formula & space group & measured & theory & isochoric heat capacity (50 K) [J/(mol K)] & isochoric heat capacity (100 K) [J/(mol K)] & isochoric heat capacity (200 K) [J/(mol K)] & isochoric heat capacity (298 K) [J/(mol K)] & isochoric heat capacity (600 K) [J/(mol K)] & isochoric heat capacity (1000 K) [J/(mol K)] \\
\hline
alpha-lithium aluminum hydride (LiAlH4) & - & heat capacity = 83.2 J/(mol K) (single crystal, 298 K) & r²SCAN & 11.4 & 30.0 & 57.6 & 76.8 & 109.8 & 129.6 \\
Sc3P & Pnma & - & r²SCAN & 17.2 & 52.4 & 82.8 & 91.6 & 97.6 & 98.8 \\
delafossite copper aluminum oxide (CuAlO2) & R$\bar{3}$m & - & r²SCAN & 9.6 & 24.0 & 51.6 & 70.0 & 90.4 & 96.0 \\
cubic Mn$_{2}$Tm$_{2}$O$_{7}$ & Fd$\bar{3}$m & - & r2SCAN+U & 29 & 73 & 155 & 204 & 252 & 266 \\
ZnZrF6 & R-3 & - & r²SCAN & 40.0 & 92.8 & 146.4 & 169.6 & 190.4 & 196.0 \\
LiMn4O8 & P212121 & - & r2SCAN+U & 16 & 58 & 162 & 228 & 295 & 313 \\
orthorhombic Pd$_{2}$MgCa$_{2}$ & Immm & - & r²SCAN & 45.0 & 87.5 & 112.5 & 119.0 & 123.0 & 124.0 \\
rhombohedral CoZnBi$_{2}$O$_{6}$ & R3 & - & r2SCAN+U & 40 & 91 & 167 & 204 & 236 & 244 \\
monoclinic MoCaSiO$_{5}$ & C2/c & - & r2SCAN+U & 19.2 & 56.0 & 110.4 & 141.6 & 179.2 & 192.0 \\
cubic Co$_{21}$Ge$_{2}$B$_{6}$ & Fm$\bar{3}$m & - & r²SCAN & 90 & 296 & 522 & 612 & 690 & 710 \\
tetragonal Cs$_{2}$SeBr$_{4}$ & I4/mmm & - & r2SCAN+rVV10 & 111.3 & 151.2 & 168.0 & 171.5 & 173.6 & 174.3 \\
orthorhombic tantalum(V) nitride (Ta3N5) & - & - & r²SCAN & 25.6 & 61.6 & 112.8 & 143.2 & 180.8 & 192.0 \\
triclinic Ag$_{3}$C$_{2}$O$_{6}$ & P$\bar{1}$ & - & r2SCAN+rVV10 & 60 & 112 & 160 & 187 & 234 & 256 \\
tetragonal RuMnSe$_{2}$ & P$\bar{4}$m2 & - & r2SCAN+rVV10 & 29.2 & 61.2 & 86.4 & 93.2 & 98.0 & 99.2 \\
Ag2W2O7 & P-1 & - & r²SCAN & 60 & 114 & 178 & 212 & 253 & 266 \\
monoclinic TaSrF$_{7}$ & P2$_{1}$/m & - & r²SCAN & 44.1 & 93.6 & 155.7 & 185.4 & 213.3 & 220.5 \\
hexagonal tantalum disilicide (TaSi2) & - & heat capacity = 70.95 J/(mol K) (300 K, sample contains 1.30 wt% C) & r²SCAN & 8.4 & 29.4 & 55.5 & 64.8 & 72.0 & 73.8 \\
orthorhombic PdBa$_{2}$F$_{6}$ & Cmce & - & r²SCAN & 60.3 & 123.3 & 180.0 & 200.7 & 217.8 & 222.3 \\
orthorhombic-I ZrO2 & Pbca & ZrO2 (α, P21/c): heat capacity = 56.15 J/(mol K) (298.15 K) & r²SCAN & 5.1 & 19.5 & 43.5 & 56.4 & 69.3 & 72.6 \\
Li2ZnCl4 & Pnma & - & r²SCAN & 49.7 & 105.7 & 149.1 & 162.4 & 171.5 & 173.6 \\
AgCrO2 & P2/c & - & r2SCAN+U & 14.0 & 31.6 & 59.6 & 76.4 & 92.8 & 97.2 \\
Ag2Zn(CO3)2 & R-3 & - & r²SCAN & 57 & 111 & 160 & 187 & 234 & 256 \\
La2CoIrO6 & P21/c & - & r2SCAN+U & 39 & 97 & 172 & 206 & 237 & 245 \\
monoclinic Be$_{2}$Ge$_{2}$AsP$_{3}$ & C2 & - & r²SCAN & 24.8 & 68.0 & 130.4 & 160.0 & 188.0 & 195.2 \\
rhombohedral VCrGa$_{2}$O$_{6}$ & R3 & - & r2SCAN+U & 14 & 57 & 138 & 183 & 229 & 242 \\
Sr4RhNbO8 & Cmmm & - & r²SCAN & 59 & 144 & 241 & 286 & 329 & 342 \\
Zn2InSbO6 & R3 & - & r²SCAN & 31 & 83 & 155 & 194 & 232 & 243 \\
cubic Sr$_{4}$As$_{2}$Te & Fd$\bar{3}$m & - & r2SCAN+rVV10 & 84.7 & 139.3 & 164.5 & 170.1 & 173.6 & 174.3 \\
cubic BiPtSc & F$\bar{4}$3m & - & r²SCAN & 28.8 & 53.7 & 68.1 & 71.7 & 74.1 & 74.4 \\
benitoite-type BaSi$_{4}$O$_{9}$ & - & - & r²SCAN & 29 & 76 & 158 & 216 & 298 & 329 \\
CuCoFeF6 & P42nm & - & r2SCAN+U & 35.1 & 96.3 & 167.4 & 194.4 & 216.0 & 221.4 \\
tetragonal YRbS$_{4}$ & P4/nbm & - & r²SCAN & 40.2 & 87.0 & 124.2 & 136.8 & 145.8 & 148.2 \\